Calculated properties

| Compound | Space group | Theory | Remark | Result |
|---|---|---|---|---|
| monoclinic niobium(III) oxide (Nb2O3) | C2/c | PBEsol+DMFT | - | electronic heat capacity coefficient γ 2.900 mJ/(mol K²) |
| amorphous Mo0.55Ni0.17Ti0.17Co0.11 | - | r2SCAN meta-GGA | a learned potential made the glass; some cells are partly ordered | vibrational entropy at 300 K 3.85 k_B per atom; zero-point energy 33.0 meV/atom |
| orthorhombic SnHf2SiO8 | Immm | DFT (PBEsol) | - | lowest optical phonon at the zone centre (negative if imaginary) 44.31 cm⁻¹; mean electronic relative permittivity 4.471; mean linear thermal expansion coefficient at 300 K 4.088 10⁻⁶/K; mean Grüneisen parameter at 300 K 0.997; heat capacity at constant pressure at 300 K 220.3 J/(mol K); entropy at 298.15 K 206.8 J/(mol K) |
| orthorhombic Ba4AlBi8 | Pmm2 | r²SCAN+rVV10 | - | energy above hull 61 meV/atom; cohesive energy 3.23 eV/atom; states at Fermi level 0.45 per eV per atom; unenhanced Sommerfeld coefficient 13.9 mJ/(mol K²); density 8.09 g/cm³; formation energy with spin-orbit coupling -0.705 eV/atom |
| orthorhombic Ta2WMoC4 | Pmm2 | PBEsol+DMFT | - | electronic heat capacity coefficient γ 10.512 mJ/(mol K²) |
| rhombohedral CaYTeSe | R3m | r²SCAN+rVV10 | - | energy above hull 57 meV/atom; cohesive energy 4.87 eV/atom; states at Fermi level 0.40 per eV per atom; unenhanced Sommerfeld coefficient 3.80 mJ/(mol K²); density 5.13 g/cm³; formation energy with spin-orbit coupling -1.928 eV/atom |
| hexagonal PdCu2Au3In3 | P-62m | r2SCAN meta-GGA | - | energy above hull 106 meV/atom; cohesive energy 3.42 eV/atom; states at Fermi level 0.36 per eV per atom; unenhanced Sommerfeld coefficient 7.56 mJ/(mol K²); density 12.48 g/cm³; formation energy with spin-orbit coupling -0.164 eV/atom |
| SrCaNi2P2 | P-3m1 | r2SCAN meta-GGA | - | energy above hull 30 meV/atom; cohesive energy 4.31 eV/atom; states at Fermi level 0.66 per eV per atom; unenhanced Sommerfeld coefficient 9.36 mJ/(mol K²); density 4.53 g/cm³ |
| tetragonal Ti2RhPt | P4/mmm | r2SCAN meta-GGA | - | energy above hull 19 meV/atom; cohesive energy 6.01 eV/atom; states at Fermi level 0.72 per eV per atom; unenhanced Sommerfeld coefficient 6.80 mJ/(mol K²); density 10.85 g/cm³; formation energy with spin-orbit coupling -0.889 eV/atom |
| amorphous In50Sn28Al16Zn6 oxide | - | r²SCAN+rVV10 | a learned potential made the glass | vibrational entropy at 300 K 2.45 k_B per atom; zero-point energy 67.2 meV/atom |
| tetragonal ScZrIn6 | P4/mmm | r2SCAN meta-GGA | - | energy above hull 20 meV/atom; cohesive energy 3.36 eV/atom; states at Fermi level 0.35 per eV per atom; unenhanced Sommerfeld coefficient 6.56 mJ/(mol K²); density 7.62 g/cm³ |
| tetragonal ScFeC2 | P4/nmm | PBEsol+DMFT | - | electronic heat capacity coefficient γ 18.668 mJ/(mol K²) |